{"compound": "Rb5GdCr4O16", "space_group": "P2/m, #10", "method": "DFT (r2SCAN)", "total magnetic moment per atom [μB/atom]": 0.3}
{"compound": "CuNi3O4", "space_group": "Cmmm, #65", "system": "300 K", "method": "r2SCAN+U", "ω at 50% κ_ph accumulation [cm⁻¹]": 80, "ω at 90% κ_ph accumulation [cm⁻¹]": 224}